crystal, space group, case, functional, frequency at which the normalised accumulated lattice thermal conductivity for 100 nm crystallites reaches 50% [cm⁻¹], frequency at which the normalised accumulated lattice thermal conductivity for 100 nm crystallites reaches 90% [cm⁻¹]
AsGaS3Se, #1, at 600 K, r2SCAN+rVV10, 46, 110